Computed values

r2SCAN gives orthorhombic Sr2GaSn (space group Amm2) an absorption cross section per unit volume of a small sphere in water from 400 to 700 nm of 15 μm²/μm³ and an absorption cross section per unit volume of a small sphere in water from 700 to 1350 nm of 5.3 μm²/μm³.
r2SCAN predicts that HfTiIrCu (space group F-43m) has an absorption cross section per unit volume of a small sphere in water from 400 to 700 nm of 18 μm²/μm³ and an absorption cross section per unit volume of a small sphere in water from 700 to 1350 nm of 5.4 μm²/μm³.
r2SCAN gives tetragonal Ag5Zn (space group P4/mmm) an absorption cross section per unit volume of a small sphere in water from 400 to 700 nm of 40 μm²/μm³ and an absorption cross section per unit volume of a small sphere in water from 700 to 1350 nm of 0.86 μm²/μm³.
r2SCAN predicts that tetragonal Sr2RhZn3Sn4 (space group P-4m2) has an absorption cross section per unit volume of a small sphere in water from 400 to 700 nm of 19 μm²/μm³ and an absorption cross section per unit volume of a small sphere in water from 700 to 1350 nm of 6.5 μm²/μm³.
r2SCAN+rVV10 gives La6SbP2Se3 (space group C2/m) an absorption cross section per unit volume of a small sphere in water from 400 to 700 nm of 9.5 μm²/μm³ and an absorption cross section per unit volume of a small sphere in water from 700 to 1350 nm of 20 μm²/μm³.
r2SCAN gives tetragonal YZr2In (space group P4/mmm) an absorption cross section per unit volume of a small sphere in water from 400 to 700 nm of 19 μm²/μm³ and an absorption cross section per unit volume of a small sphere in water from 700 to 1350 nm of 4.0 μm²/μm³.
r2SCAN gives tetragonal LaMgSn2 (space group P4/mmm) an absorption cross section per unit volume of a small sphere in water from 400 to 700 nm of 20 μm²/μm³ and an absorption cross section per unit volume of a small sphere in water from 700 to 1350 nm of 4.5 μm²/μm³.
r2SCAN predicts that monoclinic La8AuGa2 (space group C2/m) has an absorption cross section per unit volume of a small sphere in water from 400 to 700 nm of 16 μm²/μm³ and an absorption cross section per unit volume of a small sphere in water from 700 to 1350 nm of 3.9 μm²/μm³.
r2SCAN predicts that Ti5Mn4Ga (space group P4/mmm) has an absorption cross section per unit volume of a small sphere in water from 400 to 700 nm of 9.4 μm²/μm³ and an absorption cross section per unit volume of a small sphere in water from 700 to 1350 nm of 4.5 μm²/μm³.
r2SCAN gives tetragonal Fe2MnSn (space group I4mm) an absorption cross section per unit volume of a small sphere in water from 400 to 700 nm of 13 μm²/μm³ and an absorption cross section per unit volume of a small sphere in water from 700 to 1350 nm of 4.5 μm²/μm³.
r2SCAN predicts that monoclinic CaPt2Ge2 (space group C2/m) has an absorption cross section per unit volume of a small sphere in water from 400 to 700 nm of 19 μm²/μm³ and an absorption cross section per unit volume of a small sphere in water from 700 to 1350 nm of 7.1 μm²/μm³.
r2SCAN gives tetragonal LaCuGeN (space group P4/nmm) an absorption cross section per unit volume of a small sphere in water from 400 to 700 nm of 18 μm²/μm³ and an absorption cross section per unit volume of a small sphere in water from 700 to 1350 nm of 10 μm²/μm³.